Computed values

BaSr<sub>3</sub>Ti<sub>4</sub>O<sub>12</sub> (space group P4/mmm, no. 123), (001) slab, BaO-terminated, with TiO<sub>2</sub> beneath, from the bulk band edges
functional: HSE06
surface ionization potential: 3.66 eV

CaYIn<sub>4</sub>O<sub>8</sub> (space group R3m, no. 160)
functional: r2SCAN
visible light transmittance of a 10 nm film: 93 %
hyperbolic bandwidth: 0.10 eV
mean ε2 over 800–2500 nm (interband only, no Drude term): 0.70

Zr<sub>3</sub>Zn<sub>3</sub>Al<sub>2</sub> (space group Cmcm, no. 63)
functional: r2SCAN
hyperbolic bandwidth: 0.00 eV
mean ε2 over 800–2500 nm (interband only, no Drude term): 40

MgTl on amorphous ZrO2
functional: r2SCAN
remark: a learned potential made the glass; this method failed a lab check: effective work function on HfO₂
WF_eff: 3.599 eV